crystal, symmetry, method, computed band-gap energy [eV]
Tl3CrBr6, No. 14, HSE06, 2.18
rhombohedral Ca3SiO5, R3m, HSE06, 4.82
TlAlI4, No. 14, HSE06, 4.27
TiP4O12, Pbcn, r2SCAN, 3.32